Computed values

ZrSc2Te4 [C2/m, no. 12] was studied in r2SCAN+rVV10, where its maximum ρλ over the transport axes equals 79.8 ×10⁻¹⁶ Ω m². Ba3Pd3Sn [Cmcm] was studied in DFT (r2SCAN), where its maximum ρλ over the transport axes equals 53.0 ×10⁻¹⁶ Ω m². La4SbP2O [Cmcm, no. 63] was studied in r2SCAN+rVV10, where its maximum ρλ over the transport axes equals 183 ×10⁻¹⁶ Ω m². Within r2SCAN+U, NaMn3C4O12 [R32, no. 155] is found to have a maximum ρλ over the transport axes of 87.9 ×10⁻¹⁶ Ω m² and a spin polarization of the current of 100 %. Sc4As3S [Cmmm] was studied in DFT (r2SCAN), where its maximum ρλ over the transport axes equals 23.1 ×10⁻¹⁶ Ω m². Au4Zr [I4/m, no. 87] was studied in DFT (r2SCAN), where its maximum ρλ over the transport axes equals 28.4 ×10⁻¹⁶ Ω m². Ga2CuCa2 [C2/m, no. 12] was studied in DFT (r2SCAN), where its maximum ρλ over the transport axes equals 40.9 ×10⁻¹⁶ Ω m². Within DFT (r2SCAN), GdAgSi [P-62m] is found to have a maximum ρλ over the transport axes of 198 ×10⁻¹⁶ Ω m². TiGeSi [Cmcm] was studied in DFT (r2SCAN), where its maximum ρλ over the transport axes equals 50.0 ×10⁻¹⁶ Ω m². AlInPd2Mg4 [P-6m2, no. 187] was studied in DFT (r2SCAN), where its maximum ρλ over the transport axes equals 20.5 ×10⁻¹⁶ Ω m². Within DFT (r2SCAN), In5Ni2Ca [Immm, no. 71] is found to have a maximum ρλ over the transport axes of 23.5 ×10⁻¹⁶ Ω m². AuWHf2 [P4/mmm, no. 123] was studied in DFT (r2SCAN), where its maximum ρλ over the transport axes equals 11.2 ×10⁻¹⁶ Ω m².